DFT results

Ca₂PbO₄ (P6̄2m, #189)
functional: r2SCAN meta-GGA
unit cell volume: 283.3 Å³
number of formula units Z: 3

KPS₂ (P3̄m1, #164)
functional: r2SCAN meta-GGA
unit cell volume: 85.64 Å³
number of atoms in the cell: 4

LuYCl3 (C2/m)
functional: HSEsol
unit cell volume (20 atoms): 493.8 Å³
volume per atom: 24.69 Å³

K₂MgSnTe₄ (I4̄2m, #121)
functional: r²SCAN+rVV10
unit cell volume: 539.5 Å³
number of formula units Z: 2

TlF (Fm-3m)
functional: SCAN
unit cell volume (8 atoms): 169.8 Å³

GaIn4As3P2 (R3m)
functional: GGA-PBEsol
unit cell volume (hexagonal axes): 779.4 Å³
number of formula units Z: 3

CaLaNi₂Si₄ (Amm2, #38)
functional: PET-MAD-S 1.6 (machine-learned potential)
unit cell volume: 277.6 Å³
number of formula units Z: 2
volume per atom: 17.35 Å³

TbMn₂S₄ (Cccm, #66)
functional: GGA-PBE
unit cell volume: 563.9 Å³
number of atoms in the cell: 28